When monoclinic Sc2Ni2BiSb in No. 6 is calculated with r2SCAN shifted to the HSE06 gap, the theoretical onset above band gap is 0.92 eV, the onset of direct absorption at 10 per μm is 1.31 eV, the direct absorption at 589 nm is 45 per μm and the efficiency of an ideal solar cell 0.5 μm thick by direct absorption is 3.0 %. When tetragonal KInCl2 in No. 123 is calculated with r2SCAN+rVV10 shifted to the HSE06 gap, the theoretical onset above band gap is 0.03 eV, the onset of direct absorption at 10 per μm is 3.11 eV, the direct absorption at 589 nm is 0.00 per μm and the efficiency of an ideal solar cell 0.5 μm thick by direct absorption is 17.0 %. We ran r2SCAN+rVV10 shifted to the HSE06 gap on orthorhombic SrTeS3 in No. 62 and found that its theoretical onset above band gap is 0.53 eV, its onset of direct absorption at 10 per μm is 3.15 eV, its direct absorption at 589 nm is 0.00 per μm and its efficiency of an ideal solar cell 0.5 μm thick by direct absorption is 3.8 %. When rhombohedral RbCrS2 in No. 166 is calculated with r2SCAN shifted to the HSE06 gap, the theoretical onset above band gap is 0.36 eV, the onset of direct absorption at 10 per μm is 2.99 eV, the direct absorption at 589 nm is 0.00 per μm and the efficiency of an ideal solar cell 0.5 μm thick by direct absorption is 5.8 %. When triclinic FeSnF6 in No. 2 is calculated with r2SCAN+U shifted to the HSE06 gap, the theoretical onset above band gap is 1.35 eV, the onset of direct absorption at 10 per μm is 6.01 eV, the direct absorption at 589 nm is 0.00 per μm and the efficiency of an ideal solar cell 0.5 μm thick by direct absorption is 1.0 %. When Zr2Pd2AlSb in I-42d is calculated with r2SCAN shifted to the HSE06 gap, the theoretical onset above band gap is 0.08 eV, the onset of direct absorption at 10 per μm is 1.47 eV, the direct absorption at 589 nm is 40 per μm and the efficiency of an ideal solar cell 0.5 μm thick by direct absorption is 24.6 %. When PbS in P63/m is calculated with r2SCAN shifted to the HSE06 gap+SOC, the theoretical onset above band gap is 0.11 eV, the onset of direct absorption at 10 per μm is 1.88 eV, the direct absorption at 589 nm is 20 per μm and the efficiency of an ideal solar cell 0.5 μm thick by direct absorption is 26.7 %. When K2PtAs2 in Cmcm is calculated with r2SCAN+rVV10 shifted to the HSE06 gap, the theoretical onset above band gap is 0.61 eV, the onset of direct absorption at 10 per μm is 1.85 eV, the direct absorption at 589 nm is 27 per μm and the efficiency of an ideal solar cell 0.5 μm thick by direct absorption is 17.7 %. We ran r2SCAN shifted to the HSE06 gap on orthorhombic Na2Hg3S4 in No. 61 and found that its theoretical onset above band gap is 0.06 eV, its onset of direct absorption at 10 per μm is 3.04 eV, its direct absorption at 589 nm is 0.00 per μm and its efficiency of an ideal solar cell 0.5 μm thick by direct absorption is 16.0 %. We ran r2SCAN+rVV10 shifted to the HSE06 gap on KGaBr6 in P1 and found that its theoretical onset above band gap is 0.05 eV, its onset of direct absorption at 10 per μm is 3.46 eV, its direct absorption at 589 nm is 0.00 per μm and its efficiency of an ideal solar cell 0.5 μm thick by direct absorption is 1.7 %. When tetragonal Ga2BiP in No. 122 is calculated with r2SCAN+rVV10 shifted to the HSE06 gap, the theoretical onset above band gap is 0.21 eV, the onset of direct absorption at 10 per μm is 1.86 eV, the direct absorption at 589 nm is 31 per μm and the efficiency of an ideal solar cell 0.5 μm thick by direct absorption is 14.7 %. When tetragonal BaTi8O16 in No. 82 is calculated with r2SCAN+U shifted to the HSE06 gap, the theoretical onset above band gap is 0.05 eV, the onset of direct absorption at 10 per μm is 1.46 eV, the direct absorption at 589 nm is 12 per μm and the efficiency of an ideal solar cell 0.5 μm thick by direct absorption is 29.6 %.